Calculated properties

| compound | symmetry | method | remark | electron effective mass m* [m_0] |
|---|---|---|---|---|
| Sr3CaO4 | Pm-3m | r²SCAN | - | 0.54 |
| Tl2Se2O5 | P1 | r²SCAN | - | 1.20 |
| Mn5VCl12 | C2/m | r2SCAN+U+rVV10 | - | 1.70 |
| Hg4Br3Cl3I2 | Fmm2 | LDA | - | 0.18 |
| TiWO4 | P2/m | r2SCAN+U | - | 2.80 |
| Sr2La2CoFeO8 | Pm | r2SCAN+U | - | 3.00 |
| LiAgPdCl6 | P4_2nm | r²SCAN | - | 0.84 |
| AgCoInF6 | P-31c | r2SCAN+U | - | 0.52 |
| K2Ag2MgBr6 | C2/m | r2SCAN+rVV10 | - | 0.38 |
| MgAgInSe3 | Cm | optB86b-vdW | doubtful: the gap is so narrow that the bands may be inverted | 0.08 |
| CdPd(CN)6 | Fm-3m | r²SCAN | - | 3.20 |
| C8H5NO2 | P-1 | r2SCAN+rVV10 | - | 3.10 |